Calculated properties

r2SCAN gives Rb₂BaSc₉Hf₆N₁₈ [#162] a unit cell volume of 459.4 Å³ and a number of formula units Z of 1.
r2SCAN gives titanium nickel platinum germanide (Ti₁₆NiPt₁₆Ge₁₆) [#217] a unit-cell volume (Z = 2) of 1690 Å³.
r2SCAN+rVV10 predicts that cesium palladium gold hydride (Cs₆PdAu₄H₁₈) [#129] has a cell volume V of 1062 Å³, a number of formula units Z of 2 and a volume per atom of 18.31 Å³.
vdW-DF3-opt2 gives TaTi₂SiC₄ [#156] a cell volume of 101.4 Å³, a number of formula units Z of 1 and a volume per atom of 12.68 Å³.